Computed values

| compound | theory | unit cell volume (Z = 2) [Å³] |
|---|---|---|
| WZ indium monophosphide | r2SCAN | 102.9 |